DFT results

[r2SCAN meta-GGA] InHOSe (space group P2₁/m, No. 11): cell volume V (8 atoms) = 137.5 Å³
[r2SCAN meta-GGA] Ta-V-Mo compound TaV₂Mo₃ (space group I4/mmm, No. 139): volume of the conventional unit cell = 362.8 Å³, number of formula units Z = 4, volume per atom = 15.12 Å³